DFT results

| compound | space group | functional | remark | result |
|---|---|---|---|---|
| Ba4F4I3Cl | I4mm | PBE | - | cell volume V 679.1 Å³; number of atoms in the cell 24; volume per atom 28.29 Å³ |
| wurtzite cadmium(II) telluride | - | PBE | - | volume of the unit cell 143.6 Å³; number of atoms in the cell 4 |
| MgCdTe$_{2}$ | P$\bar{4}$m2 | PBE | - | cell volume 141.3 Å³; number of formula units Z 1; volume per atom 35.33 Å³ |
| Al$_{2}$CS | I$\bar{4}$2d | r²SCAN | - | unit cell volume (Z = 4) 242.8 Å³ |
| ZnWN2 | P63mc | r²SCAN | - | volume of the unit cell 84.40 Å³; number of formula units Z 2 |
| Mg$_{2}$Sc$_{6}$NO | Fm$\bar{3}$m | AM05 | - | unit cell volume (Z = 4) 715.6 Å³ |
| WMo | Pmm2 | PET-OMAD-S (machine-learned potential) | - | volume of the conventional unit cell 124.2 Å³; number of formula units Z 4 |
| Mo$_{16}$Co$_{16}$Ga$_{15}$ | I$\bar{4}$3m | r²SCAN | - | unit cell volume (Z = 2) 1380 Å³ |
| Nb4Co3Ir5 | P2/m | HSE06 | doubtful | unit cell volume (12 atoms) 179.2 Å³ |
| ZrPtS4 | P2/m | PBE+D3(BJ) | - | conventional cell volume 118.3 Å³; number of atoms in the cell 6 |
| Al$_{3}$Ga$_{3}$PAs$_{5}$ | R3 | HSE06 | - | conventional cell volume (hexagonal axes, 36 atoms) 807.5 Å³ |
| GdFe3(BO3)4 | P3121 | r²SCAN+U | - | volume of the unit cell (60 atoms) 601.8 Å³ |
| Ca$_{2}$AsSb$_{2}$ | Immm | r²SCAN+SOC | - | volume of the unit cell (10 atoms) 272.6 Å³ |
| Ba$_{2}$Zn(BO$_{3}$)$_{2}$ | C2/m | r²SCAN | - | unit cell volume 277.9 Å³; number of atoms in the cell 22; volume per atom 12.63 Å³ |
| bismuth monotelluride | Fm$\bar{3}$m | LDA | - | cell volume (8 atoms) 260.7 Å³ |
| MoCo$_{3}$B$_{2}$ | P6/mmm | PBEsol | - | volume of the conventional unit cell (Z = 1) 56.29 Å³ |
| LaCuS$_{2}$ | Pmma | vdW-DF2 | - | conventional cell volume 214.1 Å³; number of atoms in the cell 8 |
| Ge$_{3}$C | P$\bar{4}$m2 | r²SCAN | - | unit cell volume (Z = 1) 67.88 Å³ |
| KCd$_{4}$SbP$_{2}$ | R$\bar{3}$m | r²SCAN+rVV10 | - | unit cell volume (hexagonal axes, Z = 3) 625.9 Å³ |
| Ta$_{3}$W$_{2}$Ni$_{4}$ | P4/mmm | r²SCAN | - | cell volume V (Z = 2) 254.5 Å³ |
| MoTi$_{2}$Al$_{3}$ | Pm | PBEsol | - | unit cell volume (6 atoms) 92.34 Å³; volume per atom 15.39 Å³ |
| SiNiGe | P6$_{3}$/mmc | LDA | - | cell volume V 79.98 Å³; number of atoms in the cell 6 |
| In$_{3}$GaAs$_{4}$ | P$\bar{4}$3m | PBE+D3(BJ) | - | cell volume 220.7 Å³; number of formula units Z 1 |
| Hf$_{2}$CoNi$_{3}$Si$_{4}$ | Cm | PBEsol | - | unit-cell volume (Z = 2) 263.3 Å³ |